compound  symmetry  method  result
PdSn2  Fm-3m  DFT (PBEsol)  volume of the unit cell (12 atoms) 267.6 Å³; volume per atom 22.30 Å³
L10 PtPd  P4/mmm  DFT (PBE)  cell volume 30.77 Å³; number of atoms in the cell 2
cubic Ni7Hg  No. 225  TM  unit cell volume (32 atoms) 371.5 Å³
Pb2SeTe  P4/nmm  HSE06 hybrid DFT  volume of the unit cell (8 atoms) 256.6 Å³; volume per atom 32.08 Å³
rhombohedral La4Zn2Al  No. 166  r2SCAN meta-GGA  conventional cell volume (hexagonal axes) 607.7 Å³; number of formula units Z 3; volume per atom 28.94 Å³
Ag2HgGe  F-43m  revPBE  cell volume V 326.3 Å³; number of atoms in the cell 16
orthorhombic Pd2AuBi  No. 51  r²SCAN+rVV10  unit cell volume (Z = 4) 288.3 Å³
tetragonal Tl2HCl  No. 123  DFT-LDA  unit cell volume 104.2 Å³; number of atoms in the cell 4
orthorhombic MoGeSi  No. 43  r2SCAN meta-GGA  unit cell volume (Z = 8) 341.0 Å³
Ba4Eu4Zn3PtO15  P63mc  r2SCAN meta-GGA  unit cell volume (Z = 2) 791.6 Å³
rhombohedral MgLaLuSiO6  No. 146  WC  unit cell volume (hexagonal axes, Z = 3) 321.6 Å³
tetragonal MgCdSe2  No. 122  PET-OMAD-S+D3(BJ) (machine-learned potential)  unit-cell volume (16 atoms) 419.9 Å³; volume per atom 26.24 Å³